DFT results

Task: estimate the PBE result for La3Pt2Sn3 (Cmcm).
Answer: volume of the unit cell 847.7 Å³ and number of formula units Z 4

Task: estimate the r2SCAN+rVV10 result for Li2CeBr6 (P-31m).
Answer: volume of the unit cell 254.3 Å³ and number of atoms in the cell 9

Q: What does PBE give for SiO2 (P6222)?
A: The volume of the unit cell (9 atoms) is 128.0 Å³.

Q: What does r2SCAN give for Ti2BeAl (P4/mmm)?
A: The volume of the unit cell (Z = 1) is 58.52 Å³.